Simulation summary

DFT (r2SCAN) run on K6ZnO4 (space group P63mc) finished: conduction-band effective mass parallel to the ab plane = 0.49 m_e, c-axis electron effective mass = 0.54 m_e
DFT (r2SCAN) run on SrMgUO5 (space group C2/c) finished: c-axis electron effective mass = 46 m_e
DFT (r2SCAN) run on K2NaFeH6 (space group C2/c) finished: electron effective mass me* at 6° from a = 10 m_e, effective mass of electrons in the plane perpendicular to that direction = 6.5 m_e
DFT (r2SCAN) run on Rb3Nd2YO6 (space group C2/m) finished: electron effective mass me* at 12° to [101] = 0.61 m_e, effective electron mass in the b direction = 0.62 m_e, electron effective mass me* at 6° to [10−1] = 0.65 m_e